DFT results

r²SCAN+U gives Pa4CoEr2O14 (No. 12) a density of 9.76 g/cm³.
r²SCAN+rVV10 predicts that Pb3UO6 (P21/c) has a density of 9.66 g/cm³, an energy above competing phases of 49 meV/atom and a cohesive energy of 5.33 eV/atom.
r2SCAN meta-GGA predicts that AlMnU (No. 74) has a density of 10.20 g/cm³ and a cohesive energy of 4.25 eV/atom. Experiment gives AlMnU (MgZn2 type (C14), P63/mmc) a density of 10.58 g/cm³ (X-ray density).
r2SCAN meta-GGA predicts that Re3Cu2Se6 (No. 15) has a density of 7.66 g/cm³, an energy above competing phases of 39 meV/atom and a cohesive energy of 4.49 eV/atom.
DFT (PBEsol) predicts that B20 AlPd has a density of 7.765 g/cm³, a mean distance to the nearest neighbour of 2.547 Å, a lattice constant a of 4.850 Å and a mean distance from the Pd site to its 7 nearest neighbours of 2.598 Å. In the lab, it shows a = 4.867 Å (FeSi type (B20), high-temperature phase). In the lab, AlPd (rhombohedral, R-3) shows a density of 7.75 g/cm³ (298 K, X-ray density, X-ray diffraction).
r2SCAN meta-GGA gives Pt6CaB3 (No. 156) a density of 13.15 g/cm³, a cohesive energy of 5.99 eV/atom and a states at Fermi level of 0.39 per eV per atom.
r²SCAN+rVV10 gives MgAg2Br4 (No. 227) a density of 4.91 g/cm³, an energy above competing phases of 63 meV/atom and a cohesive energy of 2.93 eV/atom.
r2SCAN meta-GGA gives Ac5Ge3 (P63/mcm) a density of 8.06 g/cm³, an energy above competing phases of 64 meV/atom, a cohesive energy of 4.36 eV/atom and a states at Fermi level of 0.69 per eV per atom.
r2SCAN meta-GGA predicts that Ga2FeSe4 (No. 82) has a density of 4.95 g/cm³, an energy above competing phases of 11 meV/atom and a cohesive energy of 3.53 eV/atom.
DFT (PBE) gives GaSb2BBi4 (No. 156) a density of 6.896 g/cm³, a mean distance to the nearest neighbour of 2.731 Å, a lattice constant a of 4.172 Å, a lattice constant c of 18.53 Å and a mean distance from the Sb site to its 4 nearest neighbours of 3.179 Å.
r2SCAN meta-GGA predicts that Ac8As8O25 (No. 1) has a density of 7.04 g/cm³, an energy above competing phases of 34 meV/atom and a cohesive energy of 5.65 eV/atom.
r²SCAN+rVV10 gives cubic perovskite EuCsF3 a density of 5.31 g/cm³, an energy above competing phases of 34 meV/atom, a cohesive energy of 4.79 eV/atom and a states at Fermi level of 0.18 per eV per atom.
r²SCAN+rVV10 predicts that HoOBr (No. 129) has a density of 7.31 g/cm³ and an energy above competing phases of -113 meV/atom.
r²SCAN+rVV10 gives orthorhombic Ca5Sb3 (non-spin-polarized) a density of 3.80 g/cm³, a cohesive energy of 3.59 eV/atom and a states at Fermi level of 0.699 per eV per atom.
r²SCAN+rVV10 predicts that InSeCl (No. 160) has a density of 4.77 g/cm³ and a cohesive energy of 3.22 eV/atom. Measurements on InSeCl (CdCl2 type, R-3m) find a density of 4.52 g/cm³ (experimental density, not X-ray).
r2SCAN meta-GGA predicts that VTlO2F2 (No. 4) has a density of 5.72 g/cm³, an energy above competing phases of 5 meV/atom and a cohesive energy of 4.83 eV/atom.
r2SCAN meta-GGA predicts that Pb2SiO3(TeO3) (Pmc21) has a density of 6.06 g/cm³, an energy above competing phases of 47 meV/atom and a cohesive energy of 4.71 eV/atom.
r²SCAN+rVV10 gives CdAl4Sb4S (R3m) a density of 4.33 g/cm³, an energy above competing phases of 17 meV/atom and a cohesive energy of 3.42 eV/atom.
r²SCAN+rVV10 gives Tl3SbS3 (No. 160) a density of 7.13 g/cm³ and a cohesive energy of 3.15 eV/atom.
r2SCAN meta-GGA predicts that AlBiO3 (No. 57) has a density of 6.39 g/cm³, an energy above competing phases of 43 meV/atom and a cohesive energy of 5.15 eV/atom. Experimentally, AlBiO3 (perovskite, R3c) has a density of 8.201 g/cm³ (from unit-cell volume).
DFT (PBE) predicts that spinel Cr2FeS4 (No. 227) has a density of 3.95 g/cm³, an energy above competing phases of 39 meV/atom, a cohesive energy of 4.26 eV/atom and a states at Fermi level of 0.52 per eV per atom. Experiment gives it a density of 3.866 g/cm³ (daubreeite, spinel type, 298 K, X-ray diffraction).
r²SCAN+rVV10 predicts that AlLi3S3 (No. 1) has a density of 1.89 g/cm³ and a cohesive energy of 4.01 eV/atom.
r²SCAN+rVV10 gives Mg2ZnS3 (P-3m1) a density of 3.42 g/cm³ and a cohesive energy of 3.78 eV/atom.
r2SCAN meta-GGA predicts that PtK2F4 (No. 139) (non-spin-polarized) has a density of 4.53 g/cm³.
DFT (PBE) gives VLiF3 (No. 167) a density of 3.28 g/cm³, an energy above competing phases of 102 meV/atom and a cohesive energy of 4.72 eV/atom.
r²SCAN+rVV10 gives OsZrSe (No. 216) a density of 10.45 g/cm³, an energy above competing phases of 677 meV/atom, a cohesive energy of 6.14 eV/atom and a states at Fermi level of 0.13 per eV per atom.
r2SCAN meta-GGA gives K3MnCrO8 (R3m) a density of 2.89 g/cm³ and a cohesive energy of 4.34 eV/atom.
r2SCAN meta-GGA gives Ga2MgCa2 (No. 127) a density of 3.20 g/cm³, an energy above competing phases of 52 meV/atom, a cohesive energy of 2.71 eV/atom and a states at Fermi level of 0.62 per eV per atom.
r²SCAN+rVV10 gives ClO2F (No. 8) a density of 2.17 g/cm³ and a cohesive energy of 2.26 eV/atom.
r²SCAN+U predicts that VBaNaO4 (No. 143) has a density of 4.29 g/cm³ and an energy above competing phases of 12 meV/atom.
r²SCAN+U gives Fr2RbCoF6 (Fm-3m) a density of 5.88 g/cm³ and an energy above competing phases of -38 meV/atom.
r2SCAN meta-GGA gives AgNa2SbS4 (No. 82) a density of 3.12 g/cm³ and an energy above competing phases of 25 meV/atom.